Simulation summary

compound, symmetry, theory, result
Cu3Ga2P4, R3m, r²SCAN+rVV10, calculated density 4.96 g cm⁻³; formation energy with respect to competing phases 63 meV atom⁻¹; cohesive energy 3.86 eV atom⁻¹; electronic density of states at the Fermi level N(EF) 0.30 per eV per atom
SnZn3S2Se2, Cmm2, DFT (PBEsol), calculated density 4.934 g cm⁻³; mean NN distance 2.398 Å; unit-cell parameter a 7.738 Å; lattice constant b 9.098 Å; c 5.133 Å; mean bond length between the Sn site and its 4 nearest neighbours 2.744 Å
In13P11S3, P3, r2SCAN meta-GGA, calculated density 4.52 g cm⁻³; formation energy with respect to competing phases 22 meV atom⁻¹; cohesive energy 3.29 eV atom⁻¹
Co2Zr2TaN5, P1, r²SCAN+rVV10, calculated density 8.36 g cm⁻³; formation energy with respect to competing phases 76 meV atom⁻¹; cohesive energy 6.58 eV atom⁻¹